DFT results

B2NP (space group R3m), (11-20) surface, 8.7 Å film by DFT (PBE) -> surface EA 4.50 eV
wurtzite ZnS(10-10) surface, 13.3 Å thick film by DFT (PBE) -> surface EA 3.82 eV; vs expt.: ZnS (phase not stated): surface electron affinity = 3.9 eV (300 K)
InSbSTe2, 2D form by DFT (PBE) (remark: doubtful) -> EA 5.31 eV
HfZr3O8(001) surface (space group Immm), 10.4 Å thick film by DFT (r2SCAN) -> surface EA 4.00 eV
Si2GeSn(100) surface (space group Pmma), hydrogen-terminated film, 4.0 Å thick by DFT (PBE) -> surface EA 3.46 eV
SrCaSbI(110) surface (space group P4/mmm), 6.6 Å thick film by HSE06+D4 -> surface EA 2.77 eV
MgZnO2(11-20) surface (space group P3m1), 8.2 Å thick film by DFT (PBEsol) -> surface EA 3.67 eV
HfZrO4(100) surface (space group Pmmn), 8.9 Å thick film by DFT (PBEsol) -> surface EA 2.05 eV
AgO4I(100) surface (space group I-42m), 7.8 Å thick film by DFT (r2SCAN) -> surface EA 6.23 eV
tetragonal BaSnF4, 2D form, 2-layer by revPBE+D3(BJ) -> surface EA 1.98 eV
Zr2VN3(10-10) surface (space group P-3m1), 5.4 Å thick film by DFT (PBE) (remark: doubtful) -> surface EA 2.66 eV
Bi4Sb2Te4S5, 2D form by rev-vdW-DF2 -> EA 5.00 eV
InAlSb2(11-20) surface (space group P3m1), 11.2 Å thick film by RPBE -> surface EA 3.79 eV
cristobalite-type BAsO4(100) surface, 9.0 Å thick film by DFT (PBE) -> surface EA 5.24 eV
K2ClBr (space group R-3m), (11-20) surface, 9.0 Å film by DFT (PBEsol) -> surface EA 1.58 eV
beta-Ge3N4(0001) surface (space group P6_3/m), 7.7 Å thick film by HSE06@PBE -> surface EA 4.87 eV
Cd2SSe(11-20) surface (space group P3m1), 6.4 Å thick film by PBE+D3(BJ) -> surface EA 4.09 eV
SnGe3(11-20) surface (space group P3m1), hydrogen-terminated film, 4.2 Å thick by DFT (PBE) -> surface EA 2.94 eV
BiSbTe3, 2D form by HSE06@PBE -> EA 4.29 eV
monoclinic ZrO2 (space group P21/c), (010) surface, 13.1 Å film by DFT (PBE) -> surface EA 1.65 eV; vs expt.: ZrO2 (phase not stated): surface electron affinity = 2.5 eV
SnGe3S4, sheet by revPBE (remark: doubtful) -> EA 3.33 eV
GeZrO4(010) surface (space group Cmmm), 6.7 Å thick film by DFT (PBE) -> surface EA 5.76 eV
Ga3ScAl2N6(10-10) surface (space group P31m), 14.5 Å thick film by HSEsol -> surface EA 3.22 eV
BiInI2Br4 (space group P1), 2D form, 2-layer by rVV10 -> surface EA 4.75 eV